Compound & Space group & Theory & Remark & Result \\
\hline
monoclinic GeSiO4 & P21/c & rigid-ion Morse (force field) & - & cell volume V 106.5 Å³; number of formula units Z 2 \\
tetragonal TiZrHf2O8 & P-42m & MACE-MPA-0 (machine-learned potential) & - & cell volume V (12 atoms) 132.5 Å³ \\
monoclinic ZnMgTe2 & Cm & DFT (PBEsol) & - & cell volume V 244.8 Å³; number of formula units Z 2 \\
tetragonal Sn2TiZrHf4 & I4/mmm & GAM & - & cell volume V (16 atoms) 340.8 Å³; volume per atom 21.30 Å³ \\
monoclinic NiCoV10 & C2/m & hybrid DFT (HSE06) & - & cell volume V (24 atoms) 298.7 Å³; volume per atom 12.45 Å³ \\
tetragonal Ni4LaSi2 & I4/mcm & PET-OMat-S (machine-learned potential) & - & cell volume V 396.6 Å³; number of formula units Z 4 \\
tetragonal AgH4MoNO4 & I-4 & rVV10 & - & cell volume V 288.1 Å³; number of formula units Z 2; volume per atom 13.09 Å³ \\
tetragonal ZnSrSi & I41md & DFT (PBEsol) & - & cell volume V (Z = 4) 274.2 Å³ \\
monoclinic AlBeZnPN4 & P21/c & DFT (r2SCAN) & - & cell volume V 304.0 Å³; number of formula units Z 4; volume per atom 9.500 Å³ \\
orthorhombic Cd4Ag3 & Immm & DFT (r2SCAN) & - & cell volume V 266.6 Å³; number of atoms in the cell 14; volume per atom 19.04 Å³ \\
orthorhombic AuAgK2S2 & Amm2 & DFT (PBEsol) & - & cell volume V 293.7 Å³; number of atoms in the cell 12; volume per atom 24.47 Å³ \\
tetragonal Ir2HfY & P4/mmm & MACE-MPA-0 (machine-learned potential) & - & cell volume V (Z = 1) 76.03 Å³; volume per atom 19.01 Å³ \\
trigonal Pt2YMgSi2 & P-3m1 & DFT (PBEsol) & - & cell volume V (Z = 1) 102.8 Å³ \\
Nb4Pt2In5 & P2/m & DFT (PBEsol) & - & cell volume V (11 atoms) 205.1 Å³; volume per atom 18.65 Å³ \\
tetragonal CuLa2Ca & P4/mmm & mBEEF & - & cell volume V (Z = 1) 131.1 Å³ \\
orthorhombic AuSr2C & Cmcm & PET-MAD-S 1.6 (machine-learned potential) & doubtful: it relaxed to a cell whose proportions differ from the given one's by over 8% & cell volume V 400.1 Å³; number of atoms in the cell 16 \\
rhombohedral W3Ta2 & R-3m & OFR2 & - & cell volume V (hexagonal axes) 245.9 Å³; number of formula units Z 3 \\
orthorhombic InBa2LiTe3 & Cmce & DFT (r2SCAN) & - & cell volume V 2081 Å³; number of atoms in the cell 56 \\
tetragonal ZnAg2Br4 & I-4 & DFT (r2SCAN) & - & cell volume V (Z = 2) 412.6 Å³ \\
tetragonal CdCN2 & I-42d & WC & - & cell volume V 536.0 Å³; number of formula units Z 8 \\
GeTiO3 & R-3 & WC & doubtful: it relaxed to a cell whose proportions differ from the given one's by over 8% & cell volume V (hexagonal axes, 30 atoms) 414.6 Å³ \\
La2O2Se & I4/mmm & r2SCAN+rVV10 & - & cell volume V (Z = 2) 203.7 Å³ \\
orthorhombic RuBi2O7 & Cmcm & r2SCAN+rVV10 & - & cell volume V 597.2 Å³; number of formula units Z 4 \\
tetragonal TiSrB4C4 & P4/m & DFT (PBEsol) & - & cell volume V (Z = 1) 97.06 Å³ \\